According to r2SCAN+U+rVV10, NaHgMnCl₅ (C2/c) has a Néel point of 4.8 K, a TMF of 6.7 K, a Curie–Weiss θ of -6.7 K, a total magnon bandwidth W_mag of 0.81 meV, a spin-wave velocity along the fastest direction of 0.51 km s⁻¹ and a magnon velocity (minimum) of 0.18 km s⁻¹.
According to r2SCAN+U, RbSnMoF₆ (Imma) has a Néel point of 4.3 K, a TMF of 8.7 K, a Curie–Weiss θ of 6.0 K, a total magnon bandwidth W_mag of 2.7 meV, a spin-wave velocity along the fastest direction of 0.36 km s⁻¹ and a magnon velocity (minimum) of 0.14 km s⁻¹.
According to r2SCAN+U, BiFe(AsO₄)₂ (I4̄m2) has a Néel point of 28 K, a TMF of 47 K, a Curie–Weiss θ of -40 K, a total magnon bandwidth W_mag of 5.0 meV, a spin-wave velocity along the fastest direction of 3.5 km s⁻¹ and a magnon velocity (minimum) of 0.84 km s⁻¹.
At the r2SCAN+U level, CrVF5 (C2/c) shows a Néel point of 51 K, a TMF of 75 K, a Curie–Weiss θ of 17 K, a total magnon bandwidth W_mag of 28 meV, a spin-wave velocity along the fastest direction of 3.1 km s⁻¹ and a magnon velocity (minimum) of 1.3 km s⁻¹. As measured, CrVF5 (C2/c) has a Curie-Weiss temperature of -95 K.
At the r2SCAN+U level, Ag₂CoPdF₆ (P1̄) shows a Néel point of 5.9 K, a TMF of 7.9 K, a Curie–Weiss θ of 5.4 K, a total magnon bandwidth W_mag of 2.5 meV, a spin-wave velocity along the fastest direction of 0.46 km s⁻¹ and a magnon velocity (minimum) of 0.16 km s⁻¹.